BiCa₂MgSb (Cmc2₁, #36) / r2SCAN+rVV10 / RMS atomic displacement (Bi, a axis, 298 K) 0.092 Å / rms displacement of Bi along the b axis at 298 K 0.105 Å / root-mean-square displacement of bismuth along the c axis at 298 K 0.153 Å / RMS atomic displacement (Sb, a axis, 298 K) 0.091 Å / rms displacement of Sb along the b axis at 298 K 0.103 Å / root-mean-square displacement of antimony along the c axis at 298 K 0.100 Å
GeSc₄Se₃ (I4/mmm, #139) / DFT-r2SCAN / root-mean-square displacement of scandium along the c axis at 298 K 0.089 Å / Sc RMS displacement ⊥ c at 298 K 0.088 Å / root-mean-square displacement of germanium along the c axis at 298 K 0.078 Å / Ge RMS displacement ⊥ c at 298 K 0.074 Å / root-mean-square displacement of selenium along the c axis at 298 K 0.081 Å / Se RMS displacement ⊥ c at 298 K 0.077 Å